Simulation summary

r2SCAN+rVV10 run on K3Bi2TiTe6 (space group C2/m) finished: volume of the conventional unit cell = 825.6 Å³, number of atoms in the cell = 24, volume per atom = 34.40 Å³
DFT-PBEsol run on Y2ScC (space group C2/c) (remark: doubtful: it relaxed to a cell whose proportions differ from the given one's by over 8%) finished: volume of the conventional unit cell = 361.6 Å³, number of formula units Z = 4